{"compound": "non-crystalline As₁₇Se₈₃", "method": "r²SCAN+rVV10", "remark": "a learned potential made the glass", "high-frequency dielectric constant": 8.08, "static dielectric constant": 11.2}
{"compound": "YbAg2Si2", "space_group": "I4/mmm", "method": "r2SCAN meta-GGA", "avg. Bader vol. (Yb) [Å³]": 16.4, "avg. Bader vol. (Ag) [Å³]": 19.2, "avg. Bader vol. (Si) [Å³]": 18.9}
{"compound": "Ir(111) on WO2(100) (tugarinovite structure)", "method": "r²SCAN+rVV10", "interface spacing [Å]": 1.99}
{"compound": "tetragonal BaAuAl₂Ge", "space_group": "I4mm, tetragonal", "system": "Sb incorporated on the Ge sublattice, 1 in 5", "method": "r2SCAN meta-GGA", "ΔE_sub [eV]": -0.18}
{"compound": "orthorhombic Zr₄RhCu", "space_group": "Cmmm, orthorhombic", "method": "OFR2", "remark": "doubtful: it includes the strain energy of another functional's geometry", "formation energy per atom [eV atom⁻¹]": -0.35}
{"compound": "tetragonal Zn₃BeTe₄", "space_group": "I4̄2m, tetragonal", "system": "(001)-oriented surface", "method": "r2SCAN meta-GGA", "specific surface energy [J/m^2]": 0.52}
{"compound": "cubic TaFe₂In", "space_group": "Fm3̄m, cubic", "method": "HSE12s", "lowest q = 0 optical phonon frequency ν_opt (minus sign if imaginary) [cm-1]": 161.1}
{"compound": "triclinic C₂₄H₃₆N₂O₄S₂", "space_group": "P1̄, triclinic", "method": "r²SCAN+rVV10", "carbon 2p occupation number per atom": 3.0, "band center ε_2p − E_VBM of occupied C states [eV]": -4.47, "hydrogen 1s occupation number per atom": 0.7, "band center ε_1s − E_VBM of occupied H states [eV]": -4.95, "oxygen 2p occupation number per atom": 4.8, "band center ε_2p − E_VBM of occupied O states [eV]": -3.22}
{"compound": "monoclinic YNb(PO₄)₂(SO₄)", "space_group": "Cc, monoclinic", "method": "r2SCAN meta-GGA", "S–O nearest-neighbor distance [Å]": 1.45, "P–O nearest-neighbor distance [Å]": 1.48, "Nb–O nearest-neighbor distance [Å]": 1.90, "Y–O nearest-neighbor distance [Å]": 2.17}
{"compound": "tetragonal YZrGe", "space_group": "P4/nmm, tetragonal", "system": "(100)-oriented surface, 16.5 Å film", "method": "vdW-DF-cx", "computed energy gap [eV]": 0.00}
{"compound": "HfTa4Nb", "space_group": "P-3m1", "method": "r2SCAN meta-GGA", "⟨q_Bader⟩(Hf) [e]": 0.87, "⟨q_Bader⟩(Ta) [e]": -0.24, "⟨q_Bader⟩(Nb) [e]": 0.08}
{"compound": "monoclinic TmScGe₂O₇", "space_group": "C2, monoclinic", "method": "HSE06 hybrid DFT", "remark": "4f levels left out", "computed energy gap [eV]": 5.98}
{"compound": "trigonal Ba₃MgGe₂O₈", "space_group": "P3̄m1, trigonal", "method": "r2SCAN meta-GGA", "band gap pressure coefficient [meV/GPa]": 67.8, "computed V(dE_g/dV) [eV]": -6.37, "bulk modulus [GPa]": 94.0}
{"compound": "monoclinic RbLiSO₃·2H₂O", "space_group": "Cm, monoclinic", "method": "HSE06 hybrid DFT", "computed minimum direct energy gap [eV]": 6.67, "bandgap calculated with spin–orbit coupling (SOC) [eV]": 6.18}
{"compound": "monoclinic NaCaSnBrCl₄", "space_group": "P2₁/c, monoclinic", "method": "r²SCAN+rVV10", "magnetization M [μB per atom]": 0.00}
{"compound": "hexagonal PtCu", "space_group": "P6̄m2, hexagonal", "method": "r2SCAN meta-GGA", "density of states at the Fermi level [per eV per atom]": 0.39}
{"compound": "tetragonal Hf₄Ni₄Si₇", "space_group": "I4/mmm, tetragonal", "method": "r2SCAN meta-GGA", "ε′(633 nm)": 3.6, "imaginary part of the dielectric function at 633 nm": 19}
{"compound": "trigonal Rb₃Cd₂NiF₉", "space_group": "P3̄m1, trigonal", "method": "r²SCAN+U", "formation energy relative to the convex hull [meV atom⁻¹]": 0.0, "ρ [g cm⁻³]": 4.97}
{"compound": "Sn3S4Te2", "space_group": "P3m1", "method": "optB88-vdW", "mean density of states in a window of roughly ±0.2 eV centred on E_F [states/eV per atom]": 0.267}
{"compound": "orthorhombic LaY₃V₄O₁₆", "space_group": "C222, orthorhombic", "method": "HSE06 hybrid DFT", "bandgap calculated with spin–orbit coupling (SOC) [eV]": 4.51}
{"compound": "monoclinic Ag₃Ni₂RhO₆", "space_group": "C2/m, monoclinic", "method": "r²SCAN+U", "oxygen 2p occupation number per atom": 5.0, "barycentre of the filled part of the O 2p band referenced to the Fermi energy [eV]": -3.89}
{"compound": "monoclinic CaCoF₅", "space_group": "C2/m, monoclinic", "method": "r²SCAN+U", "V_zz(Ca) [×10²¹ V/m²]": 3.99, "electric field gradient asymmetry η at the calcium nucleus": 0.06, "magnitude of e²qQ/h at the Ca site [MHz]": 3.93, "highest nuclear quadrupole resonance frequency of calcium [MHz]": 0.843, "V_zz(Co) [×10²¹ V/m²]": 18.1, "electric field gradient asymmetry η at the cobalt nucleus": 0.03}
{"compound": "Ga2AlP2As", "space_group": "I-4m2", "method": "GFN1-xTB (tight binding)", "Voigt–Reuss–Hill shear modulus [GPa]": 34.70, "Young's modulus E in the Hill approximation [GPa]": 88.38, "c11 [GPa]": 118.6, "c12 [GPa]": 29.41, "c13 [GPa]": 48.72, "c33 [GPa]": 94.53}
{"compound": "Cu4TeSe2S", "space_group": "I-4", "method": "r2SCAN meta-GGA", "V_zz(S) [×10²¹ V/m²]": 1.54, "electric field gradient asymmetry η at the sulfur nucleus": 0.00, "magnitude of e²qQ/h at the S site [MHz]": 2.58, "highest nuclear quadrupole resonance frequency of sulfur [MHz]": 1.29}